DFT results

## Ni2Ir2Cu in P-1
r2SCAN results
(ρλ)_max (worst transport axis): 21.3 ×10⁻¹⁶ Ω m²

## MoPt2GeSi2 in Pmc21
r2SCAN results
g(E_F): 0.19 per eV per atom

## Sc4O4Se3 in Amm2, n-type conduction
HSE06 with spin–orbit coupling results
S at carrier concentration 1e+18 cm⁻³ and T = 300 K: -525 μV/K
S at carrier concentration 1e+19 cm⁻³ and T = 300 K: -328 μV/K
S at carrier concentration 1e+20 cm⁻³ and T = 300 K: -137 μV/K
S at carrier concentration 1e+21 cm⁻³ and T = 300 K: -21 μV/K

## YMn2Si in R3m
r2SCAN results
(ρλ)_max (worst transport axis): 132 ×10⁻¹⁶ Ω m²

## CaZn2As2 in P-3m1
r2SCAN results
square root of the 1D mean-square displacement of Ca at 0 K: 5.3 pm
square root of the 1D mean-square displacement of Ca at 300 K: 9.9 pm
square root of the 1D mean-square displacement of Zn at 0 K: 4.8 pm
square root of the 1D mean-square displacement of Zn at 300 K: 10.6 pm
square root of the 1D mean-square displacement of As at 0 K: 4.1 pm
square root of the 1D mean-square displacement of As at 300 K: 8.8 pm

## ZrSe5 in Cmcm
r²SCAN with spin–orbit coupling results
remark: The undoped crystal's own electrons and holes change the coefficient by 10 μV/K or more up to 10¹⁸ per cm³ at 300 K, up to 10¹⁹ at 600 K and up to 10²⁰ at 900 K, and the second set's often at heavier doping and lower temperature too. Those values, of which some even have their sign reversed, hang on the gap, and on giving electrons and holes the same relaxation time. r2SCAN usually makes a gap too narrow. HSE06 gives these bands a gap of 0.19 eV
n_i at 300 K: 6.5e+17 cm^-3
n_i at 600 K: 7.8e+18 cm^-3
n_i at 900 K: 2.4e+19 cm^-3

## La2ZnSnO6 in P21/c
r2SCAN results
mass per unit volume: 7.05 g/cm3
decomposition energy ΔE_d (compound minus competing phases): 19 meV per atom
energy of cohesion: 5.74 eV per atom

## Ba2Pd2Al in R-3m
r²SCAN+rVV10 results
unscreened Drude plasma energy: 3.64 eV
lowest principal unscreened plasma frequency: 1.86 eV
lowest plasmon excitation energy: 6.79 eV
plasmonic figure of merit −ε′/ε″ at 633 nm: 0.46
opaque-surface solar absorptance α_sol: 44 %
visible transmittance T_vis at a film thickness of 10 nm: 49 %

## ZrPt2Se5Te in Cm
r²SCAN+D3(BJ) results
remark: doubtful
average electron effective mass: 1.54 m0

## MgAg4Al in Amm2
r2SCAN results
bulk elastic modulus: 94 GPa

## ZrS2 in P63mc, S self-interstitial (S_i)
r²SCAN+rVV10 with HSE06 band edges results
ε(2+/0) − E_v: 0.63 eV
E_c − ε(2+/0): 1.16 eV
ε(0/2−) − E_v: 1.69 eV
E_c − ε(0/2−): 0.09 eV

## Sr3PaO6 in R-3
r2SCAN results
d_NN(Pa–O): 2.14 angstrom
d_NN(Sr–O): 2.47 angstrom

## TiReSi in P-62m
r2SCAN results
titanium 3d occupation number per atom: 2.9
occupied Ti 3d band center relative to the Fermi level: -2.21 eV
rhenium 5d occupation number per atom: 6.2
occupied Re 5d band center relative to the Fermi level: -2.64 eV
silicon 3p occupation number per atom: 3.0
occupied Si 3p band center relative to the Fermi level: -3.96 eV

## CsBiCrCl6 in C2
HSE06 results
maximum absolute local magnetic moment on Cr (atomic-sphere integration): 3.46 μ_B

## F-43m AlP(110)/Pnma SrTa2O6(001) interface
r²SCAN+rVV10 with HSE06 band edges results
valence band offset ΔE_v (positive if lower in SrTa2O6): 2.82 eV
conduction band offset ΔE_c (positive if lower in SrTa2O6): 0.29 eV

## TlSrVS4 in P21/m
r²SCAN+rVV10 results
d_NN(V–S): 2.14 angstrom
d_NN(Sr–S): 2.98 angstrom
d_NN(Tl–S): 3.26 angstrom

## CaF2 in Fm-3m, La on Ca's site next to Y on Ca's site
PBE0 results
remark: the host may rearrange around La_Ca–Y_Ca(0)
ε(+/0) − E_v: 8.34 eV

## Ba2RhCu in R3m
r²SCAN+rVV10 results
ΔH_f: -0.17 eV per atom

## Ba2TiIrO6 in Fm-3m, (111) surface plane, terminated by a half-occupied layer of Ir, with BaO3 beneath
r2SCAN results
tensile surface stress τ averaged over in-plane directions: -2.3 N/m

## BP(001) covered by Rh2Ge
r²SCAN with HSE06 band edges results
remark: this method failed a lab check: a barrier's change between two contacts on one III–V crystal; this method failed a lab check: a barrier's change between two nitrides or other such compounds on Si or Ge
n-type barrier height: 1.45 eV
p-type barrier height: 0.50 eV

## ordered Si0.5Ge0.125Sn0.375 in Cmm2, +1.5% biaxial strain in the (001) plane
HSE06 results
remark: doubtful
calculated minimum direct band gap: 0.241 eV

## Zr3Se in I-4
r2SCAN results
G-modulus: 53.8 GPa
Young's modulus (Y): 140 GPa
Poisson coefficient: 0.30
mass per unit volume: 7.05 g/cm3
bulk modulus of elasticity: 117 GPa
universal anisotropy index (5G_V/G_R + K_V/K_R − 6): 0.14

## Ag2CdSiSeS3 in Cm, free holes
r²SCAN with spin–orbit coupling results
remark: The undoped crystal's own electrons and holes change the coefficient by 10 μV/K or more up to 10¹⁸ per cm³ at 900 K, and the second set's often at heavier doping and lower temperature too. Those values hang on the gap, and on giving electrons and holes the same relaxation time. r2SCAN usually makes a gap too narrow. HSE06 gives these bands a gap of 1.85 eV
max. power factor/τ (T = 300 K): 10 ×10¹⁰ W/(m K² s)
max. power factor/τ (T = 600 K): 23 ×10¹⁰ W/(m K² s)
max. power factor/τ (T = 900 K): 34 ×10¹⁰ W/(m K² s)

## Y2AgGe in Amm2
r2SCAN results
ħω_p: 2.53 eV
r.m.s. Fermi speed: 3.77 ×10⁵ m/s
ρ_0λ product: 30.4 ×10⁻¹⁶ Ω m²
minimum unscreened plasma frequency: 1.83 eV
largest intraband plasma frequency: 3.51 eV
resistivity–mean free path product along the best axis: 17.4 ×10⁻¹⁶ Ω m²

## AgIn(SO4)2 in C2/m, missing In atom (VIn)
r²SCAN with HSE06 band edges results
remark: further charges may be stable
zero-phonon line (ZPL) for electron capture at q = -2: 1.79 eV
Franck-Condon shift d_FC for capture of an electron by a center of charge -2: 0.92 eV
mean phonon energy ħω for electron capture at q = -2: 82 meV
classical electron capture barrier for charge state -2: 0.21 eV
free-to-bound emission peak (radiative electron capture, initial q = -2): 0.87 eV
luminescence band width at 300 K for capture of an electron by the defect with charge -2: 0.67 eV

## ErPdAl in Pnma
r2SCAN results
CIE 1976 lightness: 81
CIE a*: -1
CIELAB b*: 3
CIE 1976 a,b chroma: 3

## CoNi7Cu4 in P-3m1
r2SCAN results
g(E_F): 0.97 per eV per atom

## Fm-3m NiO(100) covered by Im-3m Fe(100)
r²SCAN+rVV10 results
remark: this method failed a lab check: work of separation
work of separation: 3.26 J m-2

## K2Mg2Si2O7 in P-31m, (0001) surface plane, terminated by a half-occupied layer of K2O, with Si beneath, from the bulk band edges
HSE06 results
surface electron affinity χ: -1.52 eV

## MnVCo6Ga4 in C2/m
r2SCAN results
remark: doubtful
lowest Γ-point phonon frequency excluding acoustic modes (imaginary reported as negative): 109.9 cm^-1

## BaSeF in C2/m
r2SCAN results
V/N: 25.1 Å3/atom

## AgAu6Al2 in C2/m
r2SCAN results
V/N: 18.9 Å3/atom